{"compound": "monoclinic MnF₃", "space_group": "C2/c", "system": "(111̄)-oriented surface, F termination above 2 F", "method": "r²SCAN+U", "μ_loc (topmost Mn atoms) [Bohr magnetons]": 3.23}
{"compound": "tetragonal Zn₂GeO₄", "space_group": "P4₁22", "method": "DFT-r2SCAN", "rms vibrational amplitude of zinc along a single axis at T = 0 K [angstrom]": 0.040, "rms vibrational amplitude of germanium along a single axis at T = 0 K [angstrom]": 0.033, "rms vibrational amplitude of oxygen along a single axis at T = 0 K [angstrom]": 0.051}